r2SCAN+U predicts that Mg2HfVO6 (P1) has an elastic constant (C11) of 323 GPa, an elastic constant (C12) of 129 GPa, an elastic constant (C13) of 106 GPa, an elastic constant (C22) of 312 GPa, an elastic constant (C23) of 113 GPa and an elastic constant (C33) of 294 GPa.

r2SCAN gives tetragonal VRuRh6 (P4/mmm) a unscreened plasma energy of free electrons of 5.82 eV, a least unscreened plasma energy over polarisations of 5.59 eV, a lowest plasmon of 9.40 eV, a plasmonic quality −ε1/ε2 at 633 nm of 0.52, a sunlight absorbed by an opaque piece of 22 % and a daylight through a 10 nm film of 7 %.

r2SCAN+U gives Li4CuMn3(PO4)4 (Pm) an electrons per atom (filled shells, O 2p) of 5.1 and a band centre from the valence band top (filled shells, O 2p) of -4.49 eV.

r2SCAN gives monoclinic Nb4Ni (C2/m) (remark: without LO-TO splitting) a highest zone-center phonon frequency of 228 cm-1.

r2SCAN gives monoclinic Ag2RhF8 (C2/m) (remark: has imaginary modes) a most imaginary phonon frequency of -47 cm-1.

r2SCAN gives tetragonal La9MgIn2 (P4/mmm) a resistivity times mean free path along worst axis of 23.7 ×10⁻¹⁶ Ω m² and a spin polarisation of current of 2 %.

r2SCAN+U and HSE06 predicts that orthorhombic BaMoOF4 (Pbcm) has an electronic permittivity of 3.81, an ionic permittivity of 8.23, a refractive index of 1.95, a birefringence of 0.824, a reflectance below the gap of 0.104 and an electronic polarisability of 12.0 Å³ per formula unit.

r2SCAN predicts that cubic NiP2 (Pa-3) has a mean linear thermal expansion at 300 K of 7.3 ppm/K, a mean linear thermal expansion from 300 to 1000 K of 8.4 ppm/K, a fully quasi harmonic thermal expansion at 300 K of 7.5 ppm/K, an electrons part of thermal expansion of 0.1 ppm/K, a mean Gruneisen parameter at 300 K of 1.31 and a thermal pressure at 300 K of 3.3 MPa/K.

r2SCAN+rVV10 predicts that the cubic NaCl(100)/rhombohedral SmSI(0001) interface has a work of separation of 0.184 J/m², a shortest distance across of 3.36 Å and an interface dipole of 0.188 eV.

r2SCAN predicts that VCrMn2 (P4/mmm) has a quadrupole coupling size (Cr) of 5.87 MHz, a highest NQR line (Cr) of 2.93 MHz, a field gradient Vzz (Mn) of 0.17 ×10²¹ V/m², a field gradient's asymmetry (Mn) of 0.00, a quadrupole coupling size (Mn) of 1.34 MHz and a highest NQR line (Mn) of 0.401 MHz.

r2SCAN+U gives olivine MgNiSiO4 (at 600 K) a frequency below which heat is carried (50%) of 92 cm-1 and a frequency below which heat is carried (90%) of 245 cm-1.

r2SCAN gives tetragonal RhCuGa4 (I4_1/amd) a resistivity times mean free path along worst axis of 10.2 ×10⁻¹⁶ Ω m².

r2SCAN+rVV10 gives C4H5N3S (P21/c) a field gradient Vzz (S) of -20.8 ×10²¹ V/m², a field gradient's asymmetry (S) of 0.89, a quadrupole coupling size (S) of 34.9 MHz and a highest NQR line (S) of 19.6 MHz.

r2SCAN+rVV10 predicts that the cubic Si(111)/rhombohedral RbHoO2(0001) interface, fit 2 has a shortest distance across of 3.86 Å.

r2SCAN+rVV10 with HSE06 band edges gives 1L Sb2Te3/Ga(010) (remark: this method failed a lab check: a barrier's change between two contacts, against spectra) an electron barrier of -0.182 eV and a hole barrier of 0.916 eV.

r2SCAN gives tetragonal NbNiGe (I4/mmm) a volume of 14.3 Å³/atom.

r2SCAN+rVV10 gives tetragonal bismuthyl chloride (at 600 K) a median speed (heat carriers along the best direction) of 1.8 km/s and a median lifetime (heat carriers along the best direction) of 3.0 ps.

HSE06 with spin–orbit coupling predicts that electrons in SrCu2O4 (I41/a) has a Seebeck coefficient at 600 K (doping 1e+18 per cm³) of -729 μV/K, a Seebeck coefficient at 600 K (doping 1e+19 per cm³) of -531 μV/K, a Seebeck coefficient at 600 K (doping 1e+20 per cm³) of -334 μV/K and a Seebeck coefficient at 600 K (doping 1e+21 per cm³) of -148 μV/K.

r2SCAN+U gives orthorhombic KYbFeO3 (Cmcm) a site moments (Yb) of -0.87 μB and a site moments (Fe) of 3.12 μB.

r2SCAN+U predicts that monoclinic CaLaNiFeO6 (Pc) (at 600 K) has a lattice thermal conductivity (a) of 2.2 W/(m K), a lattice thermal conductivity (b) of 2.0 W/(m K) and a lattice thermal conductivity (c) of 2.1 W/(m K).

rigid-ion Morse (force field) predicts that K2NiF4-type C2S (+4.5% shear strain between [001] and [100]) (remark: without LO-TO splitting) has a highest zone-center phonon frequency of 845 cm-1.

r2SCAN+rVV10 predicts that the cubic ZnGa2O4(100)/tetragonal HfO2(001) interface has a work of separation of 2.50 J/m², a shortest distance across of 1.90 Å and an interface dipole of 0.606 eV.

In experiments on ZrSiO4 (I41/amd), the linear thermal expansion coefficient is 3.79 10⁻⁶/K (zircon, 298 to 773 K). r2SCAN predicts that zircon-type ZrSiO4 has a mean linear thermal expansion (200 K) of 2.0 ppm/K, a mean linear thermal expansion (300 K) of 2.9 ppm/K, a mean linear thermal expansion (400 K) of 3.4 ppm/K, a mean linear thermal expansion (500 K) of 3.8 ppm/K, a mean linear thermal expansion (700 K) of 4.2 ppm/K and a mean linear thermal expansion (1000 K) of 4.5 ppm/K.

r2SCAN gives Na on Ca's site next to a vacancy of Ca in CaF2 (Fm-3m) (remark: the host may rearrange around Na_Ca–v_Ca(0); the host may rearrange around Na_Ca–v_Ca(-1)) a transition level above valence band (0/-1) of 0.46 eV.

Meep, on r2SCAN+D4 with the gap of HSE06 gives trigonal Li4Cu2Te2Se (P-3m1) a wire-grid extinction ratio at 248 nm of 43.5 dB and a wire-grid transmittance at 248 nm of 42 %.

Boltzmann equation in the hybrid HSE06 predicts that ThB4O8 (C2/c) has a share of the lattice thermal conductivity that is tunnelling between modes at 300 K by the Boltzmann equation in HSE06 of 4.14 %, a ratio of the best direction's lattice thermal conductivity to the worst's at 300 K by the Boltzmann equation in HSE06 of 1.22, a lattice thermal conductivity in its worst direction at 300 K by the Boltzmann equation in HSE06 of 10.11 W/(m K), a mean width of the phonons, as a share of their frequency, at 300 K by the Boltzmann equation in HSE06 of 0.77 % and a mean lattice thermal conductivity in HSE06 at 300 K of 11.1 W/(m K).

r2SCAN gives orthorhombic FePt3Ni2 (Cmmm) a bulk modulus of 231 GPa.

r2SCAN+rVV10 gives tetragonal Li2HgSiSe4 (I-42m) (remark: with most of the surface rearranged) a share of the equilibrium shape on {001} of 4 %.

r2SCAN gives tetragonal Sc4CS3 (I4/mmm) a volume of 16.6 Å³/atom.

r2SCAN predicts that triclinic Y8AgIn7O24(011) surface (P-1) has a surface energy of 1.22 J/m2.

r2SCAN gives orthorhombic Mn5Rh6Ga (Immm) a states at the Fermi level of 0.47 per eV per atom.

r2SCAN+U predicts that γ-MnO(OH) (P21/c) has an electrons per atom (filled shells, Mn 3d) of 4.9, a band centre from the valence band top (filled shells, Mn 3d) of -3.55 eV, an electrons per atom (filled shells, O 2p) of 5.1, a band centre from the valence band top (filled shells, O 2p) of -3.85 eV, an electrons per atom (filled shells, H 1s) of 0.3 and a band centre from the valence band top (filled shells, H 1s) of -7.09 eV.